First-principles data

Task: estimate the r²SCAN+rVV10 with HSE06 band edges result for Fm-3m Rb2Te(111) on R-3c Ga2O3(0001).
Answer: valence offset (film less substrate) 3.61 eV and conduction offset (film less substrate) 1.50 eV

Q: What does r²SCAN+rVV10 with HSE06 band edges give for the Ba₄Ta₂O₉(101̄2) [P6₃/m]/ScAlN₂(010) [Pmc2₁] [wurtzite (10-10)] heterojunction, lattice match 3?
A: The valence offset (film less substrate) is -1.94 eV and the conduction offset (film less substrate) is -0.550 eV.

Q: What does r²SCAN+rVV10 with dielectric-dependent hybrid r²SCAN band edges give for F-43m CdTe(100) on P-4m2 CdZnTe2(001) [zincblende (100)], fit 4 (remark: not checked against measurements)?
A: The valence offset (film less substrate) is -0.14 eV and the conduction offset (film less substrate) is -0.33 eV.

Task: estimate the r²SCAN+rVV10 with HSE06 band edges result for the Li₃NbO₄(100) [I4̄3m]/LaSeF(101̄0) [P6₃/mmc] heterojunction.
Answer: valence offset (film less substrate) -2.21 eV and conduction offset (film less substrate) 0.823 eV

Task: estimate the r²SCAN+rVV10 with HSE06 band edges result for F-43m AlAs(110) on Pm-3m Na3OCl(100).
Answer: valence offset (film less substrate) 1.21 eV and conduction offset (film less substrate) -0.47 eV

Q: What does r²SCAN+rVV10 with HSE06 band edges give for the KF(100) [Fm3̄m]/MgSe(100) [Fm3̄m] heterojunction, lattice match 2?
A: The valence offset (film less substrate) is -5.19 eV and the conduction offset (film less substrate) is 0.676 eV.

Q: What does r²SCAN+rVV10 with HSE06 band edges give for the LuPO₄(100) [I4₁/amd]/TiO₂(110) [P4₂/mnm] heterojunction?
A: The valence offset (film less substrate) is -1.24 eV and the conduction offset (film less substrate) is 3.68 eV.

Q: What does r²SCAN+rVV10 with HSE06 band edges give for the GaSb(110) [F4̄3m]/BeSe(110) [F4̄3m] heterojunction?
A: The valence offset (film less substrate) is 1.95 eV and the conduction offset (film less substrate) is -0.77 eV.

Q: What does r²SCAN+rVV10 with HSE06 band edges give for Cmcm InBr(110) on C2/c ZrMo2O8(001)?
A: The valence offset (film less substrate) is 3.95 eV and the conduction offset (film less substrate) is 0.930 eV.

Task: estimate the r²SCAN+rVV10 with HSE06 band edges result for the BaSnO₃(100) [Pm3̄m]/InGaO₃(112̄0) [P6₃/mmc] heterojunction.
Answer: valence offset (film less substrate) -0.137 eV and conduction offset (film less substrate) -0.849 eV

Task: estimate the r²SCAN+rVV10 with HSE06 band edges result for the HgCdO₂(100) [C2/m]/AlGaN₂(010) [Pmc2₁] [wurtzite (10-10)] heterojunction.
Answer: valence offset (film less substrate) -0.06 eV and conduction offset (film less substrate) -2.60 eV

Q: What does r²SCAN+rVV10 with HSE06 band edges give for the CaCd₂Sb₂(0001) [P3̄m1]/HfS₂(0001) [P3̄m1] heterojunction?
A: The valence offset (film less substrate) is 1.88 eV and the conduction offset (film less substrate) is 0.62 eV.

Q: What does r²SCAN+rVV10 with HSE06 band edges give for Fm-3m KCl(100) on P212121 Ag2SiO3(001), fit 2?
A: The valence offset (film less substrate) is -1.71 eV and the conduction offset (film less substrate) is 2.86 eV.

Task: estimate the r²SCAN+rVV10 with HSE06 band edges result for the GeF₂(011) [P2₁2₁2₁]/InSb(110) [F4̄3m] heterojunction.
Answer: valence offset (film less substrate) -2.78 eV and conduction offset (film less substrate) 2.28 eV

Task: estimate the r²SCAN+rVV10 with HSE06 band edges result for P-4m2 InGaAs2(100) [zincblende (110)] on C2/m SrBi2O4(100), fit 2.
Answer: valence offset (film less substrate) 2.05 eV and conduction offset (film less substrate) -0.921 eV

Q: What does r²SCAN+rVV10 with HSE06 band edges give for the KCl(100) [Fm3̄m]/BaZrO₃(110) [Pm3̄m] heterojunction, lattice match 2?
A: The valence offset (film less substrate) is -1.03 eV and the conduction offset (film less substrate) is 0.886 eV.